Calculated properties

Within r²SCAN, CrTi2Ge6 (No. 21) is found to have a bulk modulus B_0 of 108 GPa.